{"formula": "In3AlGeSiAs4", "sg": "No. 31", "xc": "HSE06 with spin-orbit coupling", "density-of-states mass of the n side's electrons [mₑ]": 0.22, "calculated excess of its least direct gap over that gap [eV]": 0.00}